DFT results

compound & case & method & remark & result \\
\hline
SiO2/Si(001) rough interface with Sb substituted for Si & 0.84×10¹⁴/cm² & r2SCAN & includes band bending; an idealized interface; this method failed its lab check & potential step from the dopant (rise of SiO2's bands against Si's) -0.37 eV \\
arsenic occupying the germanium site at the interface of GeO2 grown on (001)-oriented germanium & 1.55×10¹⁴/cm² & r2SCAN & a nearly equal site gives another shift; includes band bending; an idealized interface; this method failed its lab check & potential step from the dopant (rise of GeO2's bands against Ge's) -0.23 eV \\